{"formula": "trigonal GaSiS3", "sg": "P-31m, No. 162", "xc": "r2SCAN+rVV10 and r2SCAN", "αh": 1.84, "hole polaron binding energy [meV]": 63, "effective mass of the hole polaron [m_e]": 2.2, "effective LO phonon energy ħω_LO [meV]": 33}
{"formula": "orthorhombic Ca2SnS4", "sg": "Pnma, No. 62", "xc": "r2SCAN+rVV10 and r2SCAN", "αh": 2.04, "hole polaron binding energy [meV]": 82, "effective mass of the hole polaron [m_e]": 1.6, "effective LO phonon energy ħω_LO [meV]": 39}